Calculated properties

r2SCAN shifted to the HSE06 gap gives SnTiY$_2$O$_7$ (Imma) a RI (long-wavelength limit) of 2.04, a high-frequency relative permittivity of 4.15, a refractive index n (λ = 589 nm) of 2.08, a long-wavelength birefringence of 0.029, a double refraction for 589 nm light of 0.035 and an Abbe coefficient of 33.

r2SCAN+rVV10 shifted to the HSE06 gap predicts that Mg2ScCl6 (P-1) has a RI (long-wavelength limit) of 1.91, a high-frequency relative permittivity of 3.64, a long-wavelength birefringence of 0.411, a double refraction for 589 nm light of 1.811 and a direct-transition absorption onset at α = 1 × 10⁴ cm⁻¹ of 1.75 eV.